Task: estimate the DFT (PBEsol) result for Mn1 Pd1 Pt1 Te6 in P312, trigonal.
Answer: unit cell volume 216.7 Å³ and number of atoms in the cell 9

Task: estimate the DFT (PBE) result for epsilon-NbN in P63/mmc.
Answer: unit cell volume 87.20 Å³ and number of formula units Z 4

Q: What does MS-PBEl give for Ga1 Pt4 Si1 in P4/mmm, tetragonal?
A: The conventional cell volume is 93.72 Å³ and the number of formula units Z is 1.

Q: What does optB86b-vdW give for Y4AsN3 in Pm-3m?
A: The cell volume is 137.5 Å³ and the number of atoms in the cell is 8.